DFT results

1. beta-gallium(III) oxide [C2/m, no. 12], defect pair of a substitutional titanium impurity at the gallium site and a hydrogen interstitial defect (Ti_Ga–H_i): PBE0 (2+/+) double donor level above the valence band 3.51 eV
2. Sr3Cr2MoO9 [P-3m1, no. 164], (01-11) surface plane, top layer Cr2MoO6, then Sr3O3, from the bulk band edges: r²SCAN+U CBM depth below vacuum 3.9 eV